Computed values

- Nb₂O₁₄S₃ [Pna2₁], Ta-on-Nb substitution (Ta(Nb)), Wyckoff position 4a (0.06, 0.12, 0): DD-RSH-CAM (+1/+2) double donor level above the valence band 0.98 eV, (+1/+2) double donor level below the conduction band 6.11 eV, (0/+1) donor level above the valence band 1.94 eV, (0/+1) donor level below the conduction band 5.15 eV
- O₂Ti-II, native Ti interstitial (Tiᵢ): r2SCAN with HSE06 band edges (remark: further charges may be stable) (+3/+4) transition level above the valence band 3.03 eV, (+3/+4) transition level below the conduction band 1.17 eV, (+2/+3) triple donor level above the valence band 3.13 eV, (+2/+3) triple donor level below the conduction band 1.06 eV, (+1/+2) double donor level above the valence band 3.47 eV, (+1/+2) double donor level below the conduction band 0.73 eV
- Ga₄O₉Sr₃ [P-1], H at an interstitial site (Hᵢ): r2SCAN with HSE06 band edges (-1/+1) transition level above the valence band 3.65 eV, (-1/+1) transition level below the conduction band 0.99 eV
- CaAl2Si2-type As₂BaCd₂ [P-3m1], Er-on-Cd substitution (Er(Cd)): HSE06 hybrid DFT (remark: 4f levels left out) (0/+1) donor level above the valence band 0.98 eV, (0/+1) donor level below the conduction band 0.00 eV
- Ca₅O₆Sr [C2/m], O vacancy (V(O)), 8j, frac. coords. 0.24 0.33 0.75: r2SCAN with HSE06 band edges (remark: further charges may be stable) (+1/+2) double donor level above the valence band 2.26 eV, (+1/+2) double donor level below the conduction band 2.94 eV, (0/+1) donor level above the valence band 3.98 eV, (0/+1) donor level below the conduction band 1.21 eV
- baddeleyite-type HfO₂, H–W defect pair (Hᵢ–W(Hf)): PBE0 (remark: some electrons of W_Hf–H_i(-2) may be the host's own; some electrons of W_Hf–H_i(-3) may be the host's own) (-3/-2) triple acceptor level above the valence band 5.60 eV
- I-Cu₂S₄W, W vacancy (V(W)): HSE06 hybrid DFT (-1/0) acceptor level above the valence band 2.02 eV, (-1/0) acceptor level below the conduction band 0.31 eV, (-2/-1) double acceptor level above the valence band 2.28 eV, (-2/-1) double acceptor level below the conduction band 0.05 eV
- amorphous Al₃NO₃, H-on-O substitution (H(O)), mean across sites: HSE06 hybrid DFT (remark: this method failed its lab check in oxides; a learned potential made the glass) (0/+1) donor level above the valence band 4.01 eV, (0/+1) donor level below the conduction band 0.56 eV, (-1/0) acceptor level above the valence band 3.28 eV, (-1/0) acceptor level below the conduction band 1.29 eV, (-1/+1) transition level above the valence band 3.64 eV, (-1/+1) transition level below the conduction band 0.93 eV
- Mg2TiO4 [P4122], interstitial Ti: HSE06 hybrid DFT (remark: further charges may be stable) (+3/+4) transition level above the valence band 3.22 eV, (+3/+4) transition level below the conduction band 2.01 eV, (+2/+3) triple donor level above the valence band 4.05 eV, (+2/+3) triple donor level below the conduction band 1.19 eV
- perovskite F₃KMg, S-on-F substitution (S(F)): DD-RSH-CAM (remark: further charges may be stable) (-1/0) acceptor level above the valence band 8.39 eV, (-1/0) acceptor level below the conduction band 5.64 eV
- AgInS₄Zn₂ [I-42m], H at an interstitial site (Hᵢ): HSE06 hybrid DFT (-1/+1) transition level above the valence band 1.99 eV, (-1/+1) transition level below the conduction band 0.19 eV
- CaP [P-62m], Si-on-P substitution (Si(P)), atomic position 2e: 0, 0, 0.3: HSE06 hybrid DFT (0/+1) donor level above the valence band 0.13 eV, (0/+1) donor level below the conduction band 0.87 eV, (-1/0) acceptor level above the valence band 0.57 eV, (-1/0) acceptor level below the conduction band 0.43 eV
- S₂Sn [Fd-3m], Ga-on-Sn substitution (Ga(Sn)): HSE06 hybrid DFT (-1/+1) transition level above the valence band 0.72 eV, (-1/+1) transition level below the conduction band 1.35 eV
- corundum (Al₂O₃), Y–C defect pair (Y(Al)–C(Al)): HSE06 hybrid DFT (+1/+2) double donor level above the valence band 0.79 eV, (+1/+2) double donor level below the conduction band 7.31 eV, (0/+1) donor level above the valence band 4.68 eV, (0/+1) donor level below the conduction band 3.42 eV, (-1/0) acceptor level above the valence band 4.89 eV, (-1/0) acceptor level below the conduction band 3.22 eV
- GaN, Fe–F defect pair (Fe(Ga)–F(N)): HSE06 hybrid DFT (+1/+2) double donor level above the valence band 1.08 eV, (+1/+2) double donor level below the conduction band 2.12 eV
- ringwoodite (Mg₂O₄Si), H at an interstitial site (Hᵢ): DD-RSH-CAM (-1/+1) transition level above the valence band 6.55 eV, (-1/+1) transition level below the conduction band 2.63 eV
- stannite Cu₂HgSnTe₄, Al-on-Sn substitution (Al(Sn)): HSE06 hybrid DFT (-1/0) acceptor level above the valence band 0.03 eV, (-1/0) acceptor level below the conduction band 0.36 eV
- LiO₂Sc [I4₁/amd], native Li interstitial (Liᵢ): r2SCAN with HSE06 band edges (remark: further charges may be stable) (0/+1) donor level above the valence band 5.27 eV, (0/+1) donor level below the conduction band 0.49 eV
- CN₄Si₂ [Aea2], As-on-Si substitution (As(Si)): HSE06 hybrid DFT (-1/+1) transition level above the valence band 2.60 eV, (-1/+1) transition level below the conduction band 3.19 eV
- Ga₂GeSe [I-42d], Se-on-Ga antisite defect (Se(Ga)): HSE06 hybrid DFT (0/+1) donor level above the valence band 0.24 eV, (0/+1) donor level below the conduction band 0.96 eV, (-1/0) acceptor level above the valence band 0.56 eV, (-1/0) acceptor level below the conduction band 0.64 eV
- AgS₂Sc [P-3m1], Ag-on-Sc antisite defect (Ag(Sc)): r2SCAN with HSE06 band edges (remark: further charges may be stable) (-2/-1) double acceptor level above the valence band 0.79 eV, (-2/-1) double acceptor level below the conduction band 1.14 eV
- Sb8Se3S9 [P-1], interstitial Se: HSE06 hybrid DFT (remark: further charges may be stable) (+2/+4) transition level above the valence band 0.38 eV, (+2/+4) transition level below the conduction band 1.30 eV
- W2O3(PO4)2 [Pnma], C on O's site, site 4c at 0.33 0.25 0.52: HSE06 hybrid DFT (+1/+2) double donor level above the valence band 2.56 eV, (+1/+2) double donor level below the conduction band 1.39 eV, (0/+1) donor level above the valence band 2.98 eV, (0/+1) donor level below the conduction band 0.98 eV
- Hf₃O₈Sn [P2], O vacancy (V(O)), atomic position 2e: 0.23, 0.92, 0.33: DD-RSH-CAM (remark: further charges may be stable) (0/+2) transition level above the valence band 3.67 eV, (0/+2) transition level below the conduction band 3.13 eV